{"compound": "ordered Cd0.5Zn0.25Hg0.25S", "space_group": "Pc", "system": "2 + 2 superlattice", "method": "PET-OMat-S (machine-learned potential)", "volume [Å³ per atom]": 24.7}
{"compound": "cubic CaO (100) deposited on cubic Si (111), fit 2", "method": "r²SCAN+rVV10", "shortest distance across [Å]": 1.77}